Calculated properties

Calculations on the cobalt hafnium fluoride CoHfF6 (space group R-3) with r2SCAN+U yield a cell volume (hexagonal axes) of 355.9 Å³, a number of formula units Z of 3 and a volume per atom of 14.83 Å³.